DFT results

[HSE06] NaAgGeF6 (space group P-31c): formation energy per atom = -2.40 eV atom⁻¹
[r2SCAN] CuLa5 (space group P4/mmm): formation energy per atom = -0.05 eV atom⁻¹
[r2SCAN+rVV10] chlorothiazide form I (C7H6O4N3S2Cl): formation energy per atom = -0.33 eV atom⁻¹
[r2SCAN+rVV10] IrO2H (space group Pnma): formation energy per atom = -0.80 eV atom⁻¹
[r2SCAN+rVV10] C18H14O4 (space group P-1): formation energy per atom = -0.20 eV atom⁻¹
[PBEsol] ZrCuNaS3 (space group Cmcm): formation energy per atom = -1.26 eV atom⁻¹
[r2SCAN+U] LaCrO4 (space group P21/c): formation energy per atom = -2.79 eV atom⁻¹
[r2SCAN] Ta5TmB12 (space group P2/m): formation energy per atom = -0.73 eV atom⁻¹